Calculated properties

formula & symmetry & functional & result \\
\hline
KMgInAs₂ & C2/m & r2SCAN+rVV10 & unit cell volume 585.6 Å³; number of formula units Z 4 \\
Mo₃Cr₂ & P4/mmm & r²SCAN & unit cell volume (10 atoms) 139.8 Å³ \\
KNa2Au3AsP & R3m & DFT-LDA & conventional cell volume (hexagonal axes, 24 atoms) 529.3 Å³ \\
LuPb & I4₁/amd & PET-OMat-S (machine-learned potential) & unit cell volume (8 atoms) 217.1 Å³ \\